| Formula | Symmetry | Theory | Result |
|---|---|---|---|
| tetragonal HfZr2SiO8 | I-4 | DFT-PBEsol | cell volume (24 atoms) 253.2 Å³ |
| triclinic SiGe3S4Se4 | P1 | PET-OMat-S (machine-learned potential) | volume of the conventional unit cell (12 atoms) 327.5 Å³ |
| orthorhombic Hg4S3Se | Pmn2_1 | DFT-PBEsol | unit cell volume (16 atoms) 419.2 Å³ |
| monoclinic CsTlK2I4 | P2/m | SevenNet-l3i5 (machine-learned potential) | unit cell volume 395.2 Å³; number of atoms in the cell 8 |
| orthorhombic Ag2CuAl2 | Immm | DFT-PBEsol | unit-cell volume (10 atoms) 152.4 Å³; volume per atom 15.24 Å³ |
| NiCrTe3 | R-3 | DFT (r2SCAN) | unit cell volume (hexagonal axes, Z = 6) 714.0 Å³ |
| tetragonal NpIr2Si2 | P4/nmm | DFT (r2SCAN) | cell volume V (Z = 2) 168.9 Å³ |
| MgHg2Zn2Se5 | I-4m2 | hybrid DFT (HSE06) | unit cell volume (20 atoms) 524.1 Å³; volume per atom 26.21 Å³ |